{"compound": "caesium perchlorate", "space_group": "Cmcm", "method": "a learned potential, harmonic, on a structure that the potential relaxed and DFT didn't", "MLIP-predicted lowest ω_opt(Γ) (< 0 if imaginary) [1/cm]": 8}